Computed values

AcFeCoB2 (space group I-4m2, #119), 57Fe Mössbauer spectrum | r2SCAN | isomer shift at Fe nuclei relative to bcc Fe: -0.14 mm/s | ΔE_Q(Fe): 0.91 mm/s | main component V_zz of the EFG tensor at Fe: 5.48 ×10²¹ V/m² | iron electric field gradient (EFG) asymmetry parameter: 0.00 | Fe spin moment within the atomic sphere: 0.74 μB